MACE-MPA-0 (machine-learned potential) predicts that Ag4CaP2 [Cmmm] (5 GPa) has a lowest Γ-point phonon frequency excluding acoustic modes (imaginary reported as negative) of 75.42 cm⁻¹.
r²SCAN predicts that Pt2ZnK2O6 [C2/m] has a cell volume per atom of 13.8 Å³ per atom.